Computed values

Formula; Symmetry; System; Method; WF [eV]
Zr2NiAl3; R-3m; (02-21) surface, no spin; GGA-PBEsol; 4.0
ScMnRuSi2; I-4m2, #119; (100) slab, 5.8 Å thick film; HSEsol; 4.4
Cu2InSeS2; Cc; (010) surface, ending in CuS over CuS; r²SCAN; 5.7
Ta2NiP; P2_1/m, #11; (001) slab, Ta termination above P; r²SCAN; 3.2
Y3Mg2Au3In; Amm2, #38; (011) slab, Y termination above Y and Au; r²SCAN; 2.8
RaSc2O2; I4/mmm; (001) surface; r2SCAN+rVV10; 2.2
MgLa3Al; Cmcm, #63; (001) slab, 10.9 Å thick film; HSE06; 3.2
Pt2Au; -; (0001) surface slab, ~14 Å thick ({111} of the parent cubic lattice), outermost Pt replaced by Ir; HSE06; 6.2
TaW2Mo; F-43m, #216; (110) slab, 6.7 Å thick film; GGA-PBEsol; 4.8
CaVO3; C2/m, #12; (11-1) slab, CaO termination above O; r²SCAN; 2.9
Mn3CrS6; R-3; (0001) surface, ending in Cr over 3 S; r²SCAN; 3.7
Hf2Ga; I4/mcm, #140; (312) slab; r²SCAN; 4.0
ZrTa2C; Cmmm; (010) surface, ending in Ta over ZrC; r²SCAN; 3.9
YMn7O12; Im-3, #204; (100) slab, 2 O termination above 2 O and 4 Mn; r²SCAN; 5.3
V2Ru; -; (0001) surface slab, ~13 Å thick ({111} of the parent cubic lattice), outermost V replaced by Nb; vdW-DF3-opt2; 3.7
CaAu2; Imma, #74; (101) slab, Ca termination above 2 Au; r²SCAN; 2.6
Sr3Al2NbO9; P-3m1, #164; (10-10) slab, a half-occupied layer of O termination above SrAlO, 2 O and SrNbO; r²SCAN; 5.8
Pb3Te4; R-3m, #166; (11-23) slab; r2SCAN+rVV10; 4.7
WFe4Pt; F-43m, #216; (100) slab, a half-occupied layer of Fe termination above W; r²SCAN; 4.2
VSe5; Cmcm, #63; (010) slab; r2SCAN+rVV10; 4.5
Cr2C (dichromium carbide); Pbcn, #60; (010) slab, C termination above 2 Cr; r²SCAN; 4.2
ordered TiGe0.25Si1.75; I2_12_12_1, #24; (011) slab, a half-occupied layer of TiGeSi termination above TiSi2; r²SCAN; 4.2
Mo5Ge3; I4/mcm, #140; (101) slab, Mo termination above Ge; r²SCAN; 4.4
Nb5Si3 (pentaniobium trisilicide); I4/mcm, #140; (101) slab, Si termination above Nb; r²SCAN; 4.3